DFT results

monoclinic Se2 Ta3 Te4 in C2/m; r2SCAN+rVV10; average partial charge on tantalum by Bader partitioning 1.34 e; average partial charge on tellurium by Bader partitioning -0.58 e; average partial charge on selenium by Bader partitioning -0.86 e
orthorhombic La1 Ni1 Si2 in Cmcm; DFT-r2SCAN; average partial charge on lanthanum by Bader partitioning 1.48 e; average partial charge on nickel by Bader partitioning -0.72 e; average partial charge on silicon by Bader partitioning -0.38 e
tetragonal Ba1 In2 La2 in P4/mbm; DFT-r2SCAN; average partial charge on barium by Bader partitioning 1.03 e; average partial charge on lanthanum by Bader partitioning 1.00 e; average partial charge on indium by Bader partitioning -1.51 e
Ca2Cu5Au12 in R-3m; DFT-r2SCAN; average partial charge on calcium by Bader partitioning 1.52 e; average partial charge on copper by Bader partitioning 0.29 e; average partial charge on gold by Bader partitioning -0.38 e